DFT results

ordered TiGe0.25Si1.75 in I2_12_12_1 was studied in r2SCAN meta-GGA, where its maximum phonon frequency equals 428 1/cm, its average phonon frequency equals 267 1/cm, its Debye temp. (from avg. phonon frequency) equals 513 K, its largest phonon band gap equals 7 1/cm, its zero-point energy equals 49.7 meV/atom and its heat capacity per unit mass at constant volume and 298 K equals 0.562 J/g·K. Ca6PdO8 in Fm-3m was studied in r2SCAN meta-GGA, where its maximum phonon frequency equals 576 1/cm, its zone-center wavenumber ν_LO of the highest longitudinal mode equals 576 1/cm, its average phonon frequency equals 318 1/cm, its Debye temp. (from avg. phonon frequency) equals 610 K, its largest phonon band gap equals 0 1/cm and its zero-point energy equals 59.1 meV/atom. Within r2SCAN+U+rVV10, C4H20MnN2O10S2 in P-1 is found to have a maximum phonon frequency of 3509 1/cm, a zone-center wavenumber ν_LO of the highest longitudinal mode of 3509 1/cm, an average phonon frequency of 1143 1/cm, a Debye temp. (from avg. phonon frequency) of 2193 K, a largest phonon band gap of 1156 1/cm and a zero-point energy of 212.6 meV/atom. RhSeF in P3m1 was studied in r2SCAN+rVV10, where its maximum phonon frequency equals 376 1/cm, its zone-center wavenumber ν_LO of the highest longitudinal mode equals 365 1/cm, its average phonon frequency equals 216 1/cm, its Debye temp. (from avg. phonon frequency) equals 414 K, its largest phonon band gap equals 22 1/cm and its zero-point energy equals 40.1 meV/atom. BaBiPtO6 in P312 was studied in r2SCAN meta-GGA (remark: may be too low, without LO-TO splitting), where its maximum phonon frequency equals 643 1/cm. Within r2SCAN meta-GGA, CoGaGe in P4/nmm is found to have a maximum phonon frequency of 307 1/cm, an average phonon frequency of 179 1/cm, a Debye temp. (from avg. phonon frequency) of 344 K, a largest phonon band gap of 0 1/cm, a zero-point energy of 33.3 meV/atom and a heat capacity per unit mass at constant volume and 298 K of 0.348 J/g·K. Within r2SCAN+rVV10, AgCdInS3 in Cm is found to have a maximum phonon frequency of 356 1/cm, a zone-center wavenumber ν_LO of the highest longitudinal mode of 356 1/cm, an average phonon frequency of 174 1/cm, a Debye temp. (from avg. phonon frequency) of 333 K, a largest phonon band gap of 65 1/cm and a zero-point energy of 32.3 meV/atom. Within r2SCAN meta-GGA, ZrF4 in P-1 is found to have a maximum phonon frequency of 649 1/cm, a zone-center wavenumber ν_LO of the highest longitudinal mode of 649 1/cm, an average phonon frequency of 304 1/cm, a Debye temp. (from avg. phonon frequency) of 583 K, a largest phonon band gap of 0 1/cm and a zero-point energy of 56.5 meV/atom. Within r2SCAN+rVV10, C2H6MnO6P2 in P-1 is found to have a maximum phonon frequency of 3099 1/cm, an average phonon frequency of 928 1/cm, a Debye temp. (from avg. phonon frequency) of 1781 K, a largest phonon band gap of 1426 1/cm, a zero-point energy of 172.6 meV/atom and a heat capacity per unit mass at constant volume and 298 K of 0.820 J/g·K. Pb3SnTe4 in Pm-3m was studied in r2SCAN+rVV10 (remark: has imaginary modes; may be too low, without LO-TO splitting), where its maximum phonon frequency equals 113 1/cm. Within r2SCAN meta-GGA, KH4F5 in I4_1/a is found to have a maximum phonon frequency of 3404 1/cm, an average phonon frequency of 755 1/cm, a Debye temp. (from avg. phonon frequency) of 1449 K, a largest phonon band gap of 2004 1/cm, a zero-point energy of 140.5 meV/atom and a heat capacity per unit mass at constant volume and 298 K of 1.14 J/g·K. Within r2SCAN meta-GGA, Mn3InC in Pm-3m is found to have a maximum phonon frequency of 654 1/cm, an average phonon frequency of 249 1/cm, a Debye temp. (from avg. phonon frequency) of 478 K, a largest phonon band gap of 171 1/cm, a zero-point energy of 46.3 meV/atom and a heat capacity per unit mass at constant volume and 298 K of 0.369 J/g·K. Within r2SCAN+U, Na2MnCl4 in Pbam is found to have a maximum phonon frequency of 281 1/cm, a zone-center wavenumber ν_LO of the highest longitudinal mode of 281 1/cm, an average phonon frequency of 149 1/cm, a Debye temp. (from avg. phonon frequency) of 286 K, a largest phonon band gap of 0 1/cm and a zero-point energy of 27.7 meV/atom. Within r2SCAN+rVV10, SrLaAgTe2Se in Cmcm is found to have a maximum phonon frequency of 177 1/cm, a zone-center wavenumber ν_LO of the highest longitudinal mode of 177 1/cm, an average phonon frequency of 100 1/cm, a Debye temp. (from avg. phonon frequency) of 192 K, a largest phonon band gap of 0 1/cm and a zero-point energy of 18.6 meV/atom. Within r2SCAN meta-GGA, BaPdIrO6 in P312 is found to have a maximum phonon frequency of 693 1/cm, an average phonon frequency of 356 1/cm, a Debye temp. (from avg. phonon frequency) of 682 K, a largest phonon band gap of 150 1/cm, a zero-point energy of 66.1 meV/atom and a heat capacity per unit mass at constant volume and 298 K of 0.320 J/g·K. Within r2SCAN+U, norbergite-type Fe3BO6 is found to have a maximum phonon frequency of 1077 1/cm, a zone-center wavenumber ν_LO of the highest longitudinal mode of 1065 1/cm, an average phonon frequency of 447 1/cm, a Debye temp. (from avg. phonon frequency) of 858 K, a largest phonon band gap of 87 1/cm and a zero-point energy of 83.2 meV/atom. Mg3HgTe4 in P-43m was studied in r2SCAN+rVV10, where its maximum phonon frequency equals 285 1/cm, its zone-center wavenumber ν_LO of the highest longitudinal mode equals 285 1/cm, its average phonon frequency equals 141 1/cm, its Debye temp. (from avg. phonon frequency) equals 271 K, its largest phonon band gap equals 99 1/cm and its zero-point energy equals 26.3 meV/atom. BaZnSi in P6_3/mmc was studied in r2SCAN meta-GGA, where its maximum phonon frequency equals 293 1/cm, its average phonon frequency equals 144 1/cm, its Debye temp. (from avg. phonon frequency) equals 276 K, its largest phonon band gap equals 50 1/cm, its zero-point energy equals 26.8 meV/atom and its heat capacity per unit mass at constant volume and 298 K equals 0.308 J/g·K. CaZn2Al2 in I4/mmm was studied in r2SCAN meta-GGA, where its maximum phonon frequency equals 296 1/cm, its average phonon frequency equals 182 1/cm, its Debye temp. (from avg. phonon frequency) equals 350 K, its largest phonon band gap equals 0 1/cm, its zero-point energy equals 33.9 meV/atom and its heat capacity per unit mass at constant volume and 298 K equals 0.517 J/g·K. Within r2SCAN+rVV10, Bi2ZnO4 in C2/m is found to have a maximum phonon frequency of 586 1/cm, a zone-center wavenumber ν_LO of the highest longitudinal mode of 586 1/cm, an average phonon frequency of 265 1/cm, a Debye temp. (from avg. phonon frequency) of 508 K, a largest phonon band gap of 0 1/cm and a zero-point energy of 49.2 meV/atom. neodymium diselenide in P2_1/c was studied in r2SCAN+rVV10 (remark: may be too low, without LO-TO splitting), where its maximum phonon frequency equals 208 1/cm. BaAgSeF in P4/nmm was studied in r2SCAN meta-GGA, where its maximum phonon frequency equals 338 1/cm, its zone-center wavenumber ν_LO of the highest longitudinal mode equals 337 1/cm, its average phonon frequency equals 127 1/cm, its Debye temp. (from avg. phonon frequency) equals 244 K, its largest phonon band gap equals 26 1/cm and its zero-point energy equals 23.6 meV/atom. Y2Si(PO4)2(P2O7) in P2_12_12 was studied in r2SCAN meta-GGA, where its maximum phonon frequency equals 1321 1/cm and its zone-center wavenumber ν_LO of the highest longitudinal mode equals 1319 1/cm. Within r2SCAN+rVV10, LaZnSbS in R-3m (remark: may be too low, without LO-TO splitting) is found to have a maximum phonon frequency of 296 1/cm. aluminium monoxycarbide in Pna2_1 was studied in r2SCAN meta-GGA, where its maximum phonon frequency equals 960 1/cm, its zone-center wavenumber ν_LO of the highest longitudinal mode equals 960 1/cm, its average phonon frequency equals 476 1/cm, its Debye temp. (from avg. phonon frequency) equals 914 K, its largest phonon band gap equals 114 1/cm and its zero-point energy equals 88.6 meV/atom. Within r2SCAN+rVV10, C8H7BrO in Cc is found to have a maximum phonon frequency of 3203 1/cm, an average phonon frequency of 1104 1/cm, a Debye temp. (from avg. phonon frequency) of 2118 K, a largest phonon band gap of 1319 1/cm, a zero-point energy of 205.3 meV/atom and a heat capacity per unit mass at constant volume and 298 K of 0.829 J/g·K. Within r2SCAN+rVV10, Bi4SnTe7 in P-3m1 is found to have a maximum phonon frequency of 145 1/cm, an average phonon frequency of 82 1/cm, a Debye temp. (from avg. phonon frequency) of 157 K, a largest phonon band gap of 0 1/cm, a zero-point energy of 15.3 meV/atom and a heat capacity per unit mass at constant volume and 298 K of 0.160 J/g·K. BaPbGeO4 in P2_12_12_1 was studied in r2SCAN meta-GGA, where its maximum phonon frequency equals 790 1/cm, its zone-center wavenumber ν_LO of the highest longitudinal mode equals 790 1/cm, its average phonon frequency equals 294 1/cm, its Debye temp. (from avg. phonon frequency) equals 564 K, its largest phonon band gap equals 197 1/cm and its zero-point energy equals 54.7 meV/atom. Bi2FeO6 in P321 was studied in r2SCAN+U (remark: has imaginary modes; may be too low, without LO-TO splitting), where its maximum phonon frequency equals 599 1/cm. Within r2SCAN+U+rVV10, Al2TiBr8 in C2/c is found to have a maximum phonon frequency of 458 1/cm, a zone-center wavenumber ν_LO of the highest longitudinal mode of 458 1/cm, an average phonon frequency of 156 1/cm, a Debye temp. (from avg. phonon frequency) of 299 K, a largest phonon band gap of 130 1/cm and a zero-point energy of 28.9 meV/atom. Ra2ScO3F in I4mm was studied in r2SCAN meta-GGA, where its maximum phonon frequency equals 645 1/cm, its zone-center wavenumber ν_LO of the highest longitudinal mode equals 583 1/cm, its average phonon frequency equals 238 1/cm, its Debye temp. (from avg. phonon frequency) equals 456 K, its largest phonon band gap equals 61 1/cm and its zero-point energy equals 44.2 meV/atom. Ba2Zn7F18 in P-1 was studied in r2SCAN meta-GGA, where its maximum phonon frequency equals 527 1/cm, its zone-center wavenumber ν_LO of the highest longitudinal mode equals 525 1/cm, its average phonon frequency equals 242 1/cm, its Debye temp. (from avg. phonon frequency) equals 464 K, its largest phonon band gap equals 0 1/cm and its zero-point energy equals 45.0 meV/atom.